Ba₃Sc₂AmO₉ (P3̄m1) by r2SCAN -> number of electrons in occupied 5p states per Ba atom 5.9, occupied Ba 5p band centre relative to the VBM -11.01 eV, number of electrons in occupied 3d states per Sc atom 1.3, occupied Sc 3d band centre relative to the VBM -2.43 eV, number of electrons in occupied 6d states per Am atom 1.7, occupied Am 6d band centre relative to the VBM -3.48 eV
rubidium difluoroiodate (Pca2₁) by r2SCAN -> number of electrons in occupied 4p states per Rb atom 6.0, occupied Rb 4p band centre relative to the VBM -7.98 eV, number of electrons in occupied 5p states per I atom 2.1, occupied I 5p band centre relative to the VBM -4.78 eV, number of electrons in occupied 2p states per O atom 4.9, occupied O 2p band centre relative to the VBM -1.64 eV
Ca₂MgMnSe₄ (P2/m) by r2SCAN -> number of electrons in occupied 3d states per Mn atom 5.3, occupied Mn 3d band centre relative to the VBM -2.77 eV, number of electrons in occupied 4p states per Se atom 5.3, occupied Se 4p band centre relative to the VBM -2.24 eV
HfTi₂Pt₉ (P4/mmm) by r2SCAN -> number of electrons in occupied 5d states per Hf atom 2.9, mean energy of the filled hafnium 5d states measured from the Fermi level -4.51 eV, number of electrons in occupied 3d states per Ti atom 2.7, mean energy of the filled titanium 3d states measured from the Fermi level -3.58 eV, number of electrons in occupied 5d states per Pt atom 8.9, mean energy of the filled platinum 5d states measured from the Fermi level -4.22 eV
NaSr₂PuO₆ (P2₁/c) by r2SCAN+U -> number of electrons in occupied 6d states per Pu atom 1.7, occupied Pu 6d band centre relative to the VBM -3.04 eV, number of electrons in occupied 5f states per Pu atom 4.7, occupied Pu 5f band centre relative to the VBM -1.72 eV, number of electrons in occupied 2p states per O atom 4.8, occupied O 2p band centre relative to the VBM -1.75 eV
K2CaMgF6 (P4/mmm) by r2SCAN -> number of electrons in occupied 3p states per K atom 6.0, occupied K 3p band centre relative to the VBM -9.98 eV, number of electrons in occupied 2p states per F atom 5.8, occupied F 2p band centre relative to the VBM -1.18 eV
Ni₆IrZn₂ (C2/m) by r2SCAN -> number of electrons in occupied 3d states per Ni atom 8.9, mean energy of the filled nickel 3d states measured from the Fermi level -1.78 eV, number of electrons in occupied 5d states per Ir atom 8.0, mean energy of the filled iridium 5d states measured from the Fermi level -3.97 eV, number of electrons in occupied 3d states per Zn atom 10, mean energy of the filled zinc 3d states measured from the Fermi level -7.32 eV
C14H15Cl2HgN3 (P-1) by r2SCAN+rVV10 -> number of electrons in occupied 2p states per C atom 2.8, occupied C 2p band centre relative to the VBM -5.57 eV, number of electrons in occupied 3p states per Cl atom 5.6, occupied Cl 3p band centre relative to the VBM -2.33 eV
Ba5(PO4)3Br (P63/m) by r2SCAN -> number of electrons in occupied 5p states per Ba atom 5.9, occupied Ba 5p band centre relative to the VBM -10.28 eV, number of electrons in occupied 3p states per P atom 1.1, occupied P 3p band centre relative to the VBM -4.40 eV, number of electrons in occupied 2p states per O atom 5.2, occupied O 2p band centre relative to the VBM -2.14 eV
ScHf₂Ir₉ (P4/mmm) by r2SCAN -> number of electrons in occupied 3d states per Sc atom 2.0, mean energy of the filled scandium 3d states measured from the Fermi level -2.63 eV, number of electrons in occupied 5d states per Hf atom 3.1, mean energy of the filled hafnium 5d states measured from the Fermi level -3.34 eV, number of electrons in occupied 5d states per Ir atom 7.9, mean energy of the filled iridium 5d states measured from the Fermi level -2.99 eV
ordered Ba₀.₅Sr₀.₅CoO₃ (P6̄m2) by r2SCAN+U -> number of electrons in occupied 5p states per Ba atom 5.9, occupied Ba 5p band centre relative to the VBM -10.59 eV, number of electrons in occupied 3d states per Co atom 6.9, occupied Co 3d band centre relative to the VBM -3.75 eV, number of electrons in occupied 2p states per O atom 5.0, occupied O 2p band centre relative to the VBM -2.65 eV
La₂Ni₈Sb (Amm2) by r2SCAN -> number of electrons in occupied 5d states per La atom 2.4, mean energy of the filled lanthanum 5d states measured from the Fermi level -2.69 eV, number of electrons in occupied 4f states per La atom 0.2, mean energy of the filled lanthanum 4f states measured from the Fermi level -1.72 eV, number of electrons in occupied 3d states per Ni atom 8.9, mean energy of the filled nickel 3d states measured from the Fermi level -1.77 eV
AgZnGa4 (P2/c) by r2SCAN -> number of electrons in occupied 4d states per Ag atom 9.7, mean energy of the filled silver 4d states measured from the Fermi level -5.31 eV, number of electrons in occupied 3d states per Zn atom 9.9, mean energy of the filled zinc 3d states measured from the Fermi level -7.81 eV, number of electrons in occupied 4s states per Ga atom 1.2, mean energy of the filled gallium 4s states measured from the Fermi level -5.96 eV
Rh3Ge (I4/mcm) by r2SCAN -> number of electrons in occupied 4d states per Rh atom 8.2, mean energy of the filled rhodium 4d states measured from the Fermi level -2.73 eV, number of electrons in occupied 4s states per Ge atom 1.4, mean energy of the filled germanium 4s states measured from the Fermi level -9.56 eV, number of electrons in occupied 4p states per Ge atom 2.6, mean energy of the filled germanium 4p states measured from the Fermi level -4.52 eV
SrAg2In (Pnma) by r2SCAN -> number of electrons in occupied 4d states per Ag atom 9.8, mean energy of the filled silver 4d states measured from the Fermi level -5.07 eV, number of electrons in occupied 5s states per In atom 1.5, mean energy of the filled indium 5s states measured from the Fermi level -5.76 eV, number of electrons in occupied 5p states per In atom 3.0, mean energy of the filled indium 5p states measured from the Fermi level -2.09 eV
Au₉Ga₂Bi (P6/mmm) by r2SCAN -> number of electrons in occupied 6s states per Bi atom 2.0, mean energy of the filled bismuth 6s states measured from the Fermi level -11.01 eV, number of electrons in occupied 6p states per Bi atom 3.3, mean energy of the filled bismuth 6p states measured from the Fermi level -3.47 eV
C₃H₁₀NO₃P (P2₁) by r2SCAN+rVV10 -> number of electrons in occupied 2p states per O atom 5.0, occupied O 2p band centre relative to the VBM -2.35 eV, number of electrons in occupied 2p states per N atom 4.0, occupied N 2p band centre relative to the VBM -6.38 eV
YRhIn₂ (Cmcm) by r2SCAN -> number of electrons in occupied 5p states per In atom 2.2, mean energy of the filled indium 5p states measured from the Fermi level -2.92 eV
Pd₂Ag₁₃ (P1̄) by r2SCAN -> number of electrons in occupied 4d states per Pd atom 9.6, mean energy of the filled palladium 4d states measured from the Fermi level -2.16 eV, number of electrons in occupied 4d states per Ag atom 9.9, mean energy of the filled silver 4d states measured from the Fermi level -4.71 eV
Ni₈Ge₂Sb (C2/m) by r2SCAN -> number of electrons in occupied 3d states per Ni atom 8.9, mean energy of the filled nickel 3d states measured from the Fermi level -1.90 eV, number of electrons in occupied 4s states per Ge atom 1.5, mean energy of the filled germanium 4s states measured from the Fermi level -9.92 eV, number of electrons in occupied 4p states per Ge atom 3.1, mean energy of the filled germanium 4p states measured from the Fermi level -4.63 eV
RbNaTcCl6 (P-31c) by r2SCAN+rVV10 -> number of electrons in occupied 4p states per Rb atom 6.0, occupied Rb 4p band centre relative to the VBM -8.96 eV, number of electrons in occupied 4d states per Tc atom 5.1, occupied Tc 4d band centre relative to the VBM -2.74 eV, number of electrons in occupied 3p states per Cl atom 5.5, occupied Cl 3p band centre relative to the VBM -1.91 eV
TiNi2Cu (Pmmn) by r2SCAN -> number of electrons in occupied 3d states per Ti atom 3.0, mean energy of the filled titanium 3d states measured from the Fermi level -2.42 eV, number of electrons in occupied 3d states per Ni atom 8.9, mean energy of the filled nickel 3d states measured from the Fermi level -2.05 eV, number of electrons in occupied 3d states per Cu atom 9.7, mean energy of the filled copper 3d states measured from the Fermi level -3.45 eV
Yb3Pd4Ge4 (Immm) by r2SCAN -> number of electrons in occupied 4s states per Ge atom 1.3, mean energy of the filled germanium 4s states measured from the Fermi level -8.92 eV, number of electrons in occupied 4p states per Ge atom 2.8, mean energy of the filled germanium 4p states measured from the Fermi level -3.00 eV
V2IrC (P63/mmc) by r2SCAN -> number of electrons in occupied 3d states per V atom 3.9, mean energy of the filled vanadium 3d states measured from the Fermi level -2.90 eV, number of electrons in occupied 5d states per Ir atom 7.8, mean energy of the filled iridium 5d states measured from the Fermi level -3.46 eV, number of electrons in occupied 2p states per C atom 3.3, mean energy of the filled carbon 2p states measured from the Fermi level -4.79 eV
Cu₃Au₂Ga₂ (C2/m) by r2SCAN -> number of electrons in occupied 3d states per Cu atom 9.8, mean energy of the filled copper 3d states measured from the Fermi level -3.29 eV, number of electrons in occupied 5d states per Au atom 9.6, mean energy of the filled gold 5d states measured from the Fermi level -5.31 eV, number of electrons in occupied 4s states per Ga atom 1.4, mean energy of the filled gallium 4s states measured from the Fermi level -7.00 eV
Ti₁₀CrSb₅ (I422) by r2SCAN -> number of electrons in occupied 5p states per Sb atom 3.8, mean energy of the filled antimony 5p states measured from the Fermi level -3.89 eV
YScMgRu (P4mm) by r2SCAN -> number of electrons in occupied 4d states per Y atom 2.2, mean energy of the filled yttrium 4d states measured from the Fermi level -1.81 eV, number of electrons in occupied 3d states per Sc atom 1.8, mean energy of the filled scandium 3d states measured from the Fermi level -1.75 eV, number of electrons in occupied 4d states per Ru atom 7.5, mean energy of the filled ruthenium 4d states measured from the Fermi level -2.08 eV
Lu₂NiMnO₆ (P2₁/c) by r2SCAN+U -> number of electrons in occupied 5d states per Lu atom 1.2, occupied Lu 5d band centre relative to the VBM -3.39 eV, number of electrons in occupied 4f states per Lu atom 14, occupied Lu 4f band centre relative to the VBM -2.19 eV, number of electrons in occupied 3d states per Ni atom 8.2, occupied Ni 3d band centre relative to the VBM -2.75 eV
Sc₂NiSn₂ (C2/m) by r2SCAN -> number of electrons in occupied 5p states per Sn atom 3.2, mean energy of the filled tin 5p states measured from the Fermi level -2.99 eV
cobalt(II) pyroarsenate (P1̄) by r2SCAN+U -> number of electrons in occupied 2p states per O atom 5.0, occupied O 2p band centre relative to the VBM -3.67 eV
Hf₄NiAuP₂ (Pm) by r2SCAN -> number of electrons in occupied 3p states per P atom 3.8, mean energy of the filled phosphorus 3p states measured from the Fermi level -4.63 eV
Mg₅Ag₂Ga (Pbam) by r2SCAN -> number of electrons in occupied 4d states per Ag atom 9.9, mean energy of the filled silver 4d states measured from the Fermi level -5.44 eV, number of electrons in occupied 4s states per Ga atom 1.7, mean energy of the filled gallium 4s states measured from the Fermi level -6.40 eV, number of electrons in occupied 4p states per Ga atom 3.7, mean energy of the filled gallium 4p states measured from the Fermi level -2.63 eV